{"compound": "Cu2ZnSnS4(100)/SrO(100)", "method": "r²SCAN+rVV10", "shortest interatomic distance across the interface [angstrom]": 3.05}
{"compound": "MnAl(001)/Co2FeSi(100)", "method": "r²SCAN+rVV10", "shortest interatomic distance across the interface [angstrom]": 2.54}
{"compound": "Nb4N5(001)/AlN(10-10)", "method": "r²SCAN+rVV10", "shortest interatomic distance across the interface [angstrom]": 1.90, "interface dipole [eV]": -0.702}
{"compound": "ZrW2(110)/rhombohedral GeTe(11-20)", "method": "r²SCAN+rVV10", "shortest interatomic distance across the interface [angstrom]": 2.47, "interface dipole [eV]": -0.80}
{"compound": "NbRh3(111)/MgF2(101)", "method": "r²SCAN+rVV10", "shortest interatomic distance across the interface [angstrom]": 2.16, "interface dipole [eV]": 0.61}
{"compound": "Ir(111)/Cs2ZrCl6(111)", "method": "r²SCAN+rVV10", "shortest interatomic distance across the interface [angstrom]": 3.07, "interface dipole [eV]": 1.35}
{"compound": "Fm-3m LaMg3(100) on I41/a SrMoO4(001)", "method": "r²SCAN+rVV10", "shortest interatomic distance across the interface [angstrom]": 2.37, "interface dipole [eV]": -0.260}
{"compound": "Cu(110)/BaB2O4(11-20)", "method": "r²SCAN+rVV10", "shortest interatomic distance across the interface [angstrom]": 1.97, "interface dipole [eV]": 2.35}